Task: estimate the DFT (r2SCAN) result for ScPd$_2$Ga$_2$ (Pmmn).
Answer: scandium 3d occupation number per atom 1.7, scandium 3d band centre (filled states only, Fermi level at zero) -2.02 eV, palladium 4d occupation number per atom 9.3, palladium 4d band centre (filled states only, Fermi level at zero) -3.53 eV, gallium 4s occupation number per atom 1.2 and gallium 4s band centre (filled states only, Fermi level at zero) -6.74 eV

Q: What does r2SCAN+rVV10 give for BaAu$_2$BiSb (P4/nmm)?
A: The bismuth 6p occupation number per atom is 3.6, the bismuth 6p band centre (filled states only, Fermi level at zero) is -3.08 eV, the antimony 5s occupation number per atom is 1.8, the antimony 5s band centre (filled states only, Fermi level at zero) is -9.72 eV, the antimony 5p occupation number per atom is 4.0 and the antimony 5p band centre (filled states only, Fermi level at zero) is -3.29 eV.